Calculated properties

formula & space group & case & theory & remark & result & expt. \\
\hline
sinoite (Si$_{2}$N$_{2}$O) & - & boron–fluorine complex ($\mathrm{B_{Si}}$–$\mathrm{F_{O}}$) & HSE06 & - & metastable acceptor level (0/-1) above E$_{v}$ 6.39 eV; metastable acceptor level (0/-1) below E$_{c}$ 0.22 eV & - \\
B2PAs & P-4m2 & at 8 GPa & PBEsol & without LO-TO splitting & ω$_{max}$(Γ) 794 cm^-1 & - \\
D022 VPd$_{3}$ & - & titanium replacing vanadium, 1 in every 8 substituted & PBEsol+DMFT & - & largest long-lived d-shell local moment in the paramagnetic state 1.128 μ_B; largest unscreened (instantaneous) d-shell local moment 2.234 μ_B & - \\
TiW$_{5}$ & #123 & non-spin-polarized & r2SCAN & - & ΔE$_{f}$ 0.0 eV atom⁻¹ & - \\
P3221 SiO2(10-10) on R-3c LaAlO3(0001) & - & - & r2SCAN+rVV10 & - & minimum atom–atom distance between film and substrate 1.64 Å & - \\
Cs$_{3}$Tl$_{2}$GaO$_{6}$ & #12 & +1.5% equibiaxial strain in (010) & MACE-MPA-0 (machine-learned potential) & - & volume per atom 18 Å3/atom & - \\
BaS$_{3}$O$_{9}$ & #4 & - & r2SCAN & - & ratio of bulk to shear moduli (K/G) 2.25; longitudinal elastic wave velocity (v$_{l}$) 3.77 km s⁻¹; shear sound velocity 1.99 km s⁻¹; mean sound speed 2.22 km s⁻¹; Debye temperature 264 K; minimum lattice thermal conductivity 0.68 W/mK & - \\
ThNF & R-3m & interstitial Th & r2SCAN with HSE06 band edges & further charges may be stable & donor level (+1/0) above E$_{v}$ 2.42 eV; donor level (+1/0) below E$_{c}$ 0.87 eV & - \\
Ni$_{5}$GaAl$_{2}$ & #65 & - & r2SCAN & metallic, and in good metals electrons carry most of the heat & ratio of bulk to shear moduli (K/G) 2.26; longitudinal elastic wave velocity (v$_{l}$) 6.28 km s⁻¹; shear sound velocity 3.31 km s⁻¹; mean sound speed 3.70 km s⁻¹; Debye temperature 490 K; minimum lattice thermal conductivity 1.4 W/mK & - \\
FrCs$_{3}$Br$_{4}$ & #65 & -2.25% equibiaxial strain in (010) & r2SCAN & - & softest optical mode frequency at q = 0 (negative if unstable) 21.11 cm^-1; average ε$_{∞}$ 2.522; orientationally averaged refractive index in the long-wavelength limit 1.588 & - \\
CsTlCo$_{2}$Br$_{6}$ & #15 & - & r2SCAN+U+rVV10 & - & magnetization M 0.0 μB per atom & - \\
Pd$_{2}$Pt$_{3}$Ag$_{4}$ & #42 & - & HISS & - & density of states within about 0.4 eV of the Fermi energy 0.350 states/eV per atom; energy relative to the composition-weighted average of Pd$_{5}$Ag$_{4}$ and Pt$_{5}$Ag$_{4}$ in their I4/mmm forms 17.18 meV atom⁻¹ & - \\
Rb$_{3}$Ag$_{3}$P$_{2}$ & #166 & evaluated at temperature T = 300 K & r2SCAN+rVV10 & - & lattice contribution to the thermal conductivity along a within one grain of size 100 nm 0.81 W/mK; lattice thermal conductivity along the b axis within a single 100 nm grain 0.81 W/mK; lattice thermal conductivity along the c axis within a single 100 nm grain 0.70 W/mK & - \\
YNiGe & #194 & - & HSE06 & - & softest optical mode frequency at q = 0 (negative if unstable) 32.85 cm^-1 & - \\
amorphous Ti39Ta37Zr24 oxide & - & - & r2SCAN+rVV10 & a learned potential made the glass & harmonic specific heat at 100 K 0.161 J/g·K; harmonic specific heat at 150 K 0.248 J/g·K; harmonic specific heat at 200 K 0.318 J/g·K; harmonic specific heat at 250 K 0.370 J/g·K; harmonic specific heat at room temperature 0.409 J/g·K; harmonic specific heat at 400 K 0.460 J/g·K & - \\
Sc2ZrO5 & Cmc21 & temperature: 300 & Boltzmann equation in PET-MAD, on a structure that the potential relaxed and DFT didn't & - & fractional contribution of the wave-like channel to κ$_{ph}$ at room temperature from the BTE using a machine-learning potential (MLP) 5.42 %; MLIP-BTE ratio of four-phonon to total scattering for heat-conducting modes at room temperature 7.7 %; thermal-conductivity-weighted median phonon mean free path at room temperature from the BTE with a machine-learning interatomic potential 51.1 nm; κ$_{ph}$(300 K) along a from Boltzmann transport with a machine-learned force field 12.34 W/mK; lattice thermal conductivity along the b axis at room temperature from the Boltzmann transport equation with a machine-learning potential 8.29 W/mK; phonon thermal conductivity along the c axis at room temperature from the BTE with an ML potential 10.11 W/mK & - \\
CuSO$_{4}$ & #112 & - & r2SCAN & - & ΔE$_{f}$ -1.1 eV atom⁻¹ & CuSO4 (chalcocyanite, Pnma): formation enthalpy -771.4 kJ/mol (298.15 K) \\
ordered Rb$_{0.75}$K$_{0.25}$I & #65 & - & r2SCAN & - & average ε$_{∞}$ 2.663; orientationally averaged refractive index in the long-wavelength limit 1.632 & - \\
Y$_{3}$Au$_{3}$Zn$_{8}$ & #12 & - & r2SCAN & - & mean Bader charge on yttrium atoms 1.72 e; mean Bader charge on gold atoms -1.35 e; mean Bader charge on zinc atoms -0.14 e & - \\
TlGaSTe & #156 & +2% equibiaxial strain in (0001) & r2SCAN+D3(BJ) & - & computed band-gap energy 0.0 eV & - \\
amorphous Al$_{0.44}$Si$_{0.34}$La$_{0.15}$Hf$_{0.07}$O$_{0.75}$N$_{0.64}$ & - & - & r2SCAN+rVV10 & a learned potential made the glass & dens. 4.293 g/cm3; Young's modulus 150 GPa; mean number of nearest neighbours around a cation 4.70; average bond distance 1.992 Å; formation energy E$_{f}$ -2.35 eV atom⁻¹ & - \\
VCu & P21/m & - & PBEsol & - & lattice constant a 2.400 Å; b-axis lattice constant 4.207 Å; lattice constant c 4.792 Å; crystallographic density D$_{x}$ 7.880 g/cm3; average nearest-neighbor distance ⟨d$_{NN}$⟩ 2.400 Å; ∠(a, c) of the conventional cell 94.17 ° & - \\
La2Ag2Sn & Immm & - & r2SCAN & - & CIE L* 77; CIELAB a* 0.00; CIELAB yellow-blue coordinate b* 1; chroma (C*$_{ab}$) 1 & - \\
Pt$_{3}$TeS$_{5}$ & #8 & ε_[010] = +1.5%, uniaxial & r2SCAN & - & density of states within about 0.2 eV of the Fermi energy 0.100 states/eV per atom & - \\